Task: estimate the r2SCAN result for La2(SeO4)3 in R-3c.
Answer: effective hole mass parallel to the ab plane 11 m_0 and hole mass parallel to the c-axis 8.6 m_0

Task: estimate the r2SCAN result for double perovskite LiBa₂ReO₆.
Answer: calculated bandgap 2.31 eV

Task: estimate the r2SCAN+rVV10 result for Dy₄Bi₃Te in I4/mmm, no. 139.
Answer: D_calc 9.61 g/cc, energy relative to the most stable decomposition products -3 meV/atom and N(EF) 0.24 per eV per atom

Q: What does HSEsol give for Zn₃Cd₂In₂S₈ in F222, no. 22?
A: The calculated minimum direct band gap is 2.324 eV.

Q: What does r2SCAN+D3(BJ)-ATM give for a sheet of ZrSn₄S₁₀ in C2/m, no. 12 (2 ML)?
A: The cleavage energy Ecl is 0.25 J m⁻².

Task: estimate the r2SCAN result for Ti₄VB₄C₃ in P-3m1, no. 164.
Answer: bulk modulus B 263 GPa

Task: estimate the r2SCAN+rVV10 result for K₃TeF in Pm-3m, no. 221.
Answer: convex hull distance ΔE_hull 0.0 meV/atom, cohesive energy of the solid 3.20 eV atom⁻¹, D_calc 3.09 g/cc and formation enthalpy with spin-orbit coupling -1.963 eV atom⁻¹

Q: What does GFN1-xTB (tight binding) give for 4H hexagonal silver ((0001) plane strained biaxially by +2%, remaining dimensions unchanged)?
A: The lowest optical phonon frequency at Γ (imaginary shown as negative) is 45.19 cm^-1.

Task: estimate the r2SCAN + spin-orbit coupling result for Ni₄Al in I4/m, no. 87.
Answer: spin magnetization 0.33 T

Q: What does r2SCAN+rVV10 give for BaPd₃Bi in Imma, no. 74?
A: The worst-axis resistivity scaling figure of merit ρ0 × λ is 26.9 ×10⁻¹⁶ Ω m².

Task: estimate the r2SCAN+U result for FeGeSbO6 in P42nm.
Answer: iron 3d occupation number per atom 5.6, VBM-referenced center of mass of the occupied Fe 3d partial DOS -5.77 eV, germanium 4s occupation number per atom 0.6, VBM-referenced center of mass of the occupied Ge 4s partial DOS -8.19 eV, germanium 4p occupation number per atom 0.9 and VBM-referenced center of mass of the occupied Ge 4p partial DOS -5.09 eV

Q: What does HSE06 give for a sheet of SnGeTe2 (two layers, parallel, Sn over a deeper Te) (remark: doubtful)?
A: The work function φ is 5.05 eV.

Q: What does HSE06 give for YAlTe₂ in Pm, no. 6?
A: The calculated minimum direct band gap is 0.41 eV, the calculated band gap in the presence of spin-orbit coupling is 0.18 eV and the calculated min. direct gap (incl. SOC) is 0.32 eV.

Q: What does r2SCAN give for Zr3N2 in R-3c?
A: The formation energy per atom is -1.58 eV atom⁻¹.

Task: estimate the r2SCAN with HSE06 band edges result for P on S's site in 3R beta-CuSCN in R3m.
Answer: ZPL (e⁻ capture at q = 0) 2.27 eV, reorganization energy for electron capture by the q = 0 defect 0.10 eV, PL peak position for radiative electron capture by the 0 charge state 2.17 eV and PL FWHM (300 K, electron capture, initial charge 0) 0.17 eV

Q: What does r2SCAN give for Y₂Ir₃PtAl₄ in P-4m2, no. 115?
A: The atomic volume is 17.9 A^3/atom.